{"compound": "LaBiO3", "space_group": "R3c", "method": "r2SCAN", "band-gap shift per unit pressure [meV/GPa]": 13.5, "theoretical bandgap volume deformation potential α_V [eV]": -0.53, "theoretical rate of change of the minimum vertical gap with the natural logarithm of volume [eV]": 0.22, "incompressibility K [GPa]": 39.4}
{"compound": "Rb2LaYS4", "space_group": "P2/m", "method": "r2SCAN+rVV10", "average Bader volume of Rb [Å3]": 27.9, "average Bader volume of La [Å3]": 21.1, "average Bader volume of Y [Å3]": 15.0, "average Bader volume of S [Å3]": 34.4}